First-principles data

When hexagonal GaTe (-2.4% uniaxial strain along [1-100]) is calculated with r2SCAN+D3(BJ), the mean ε_trans is 0.512 %.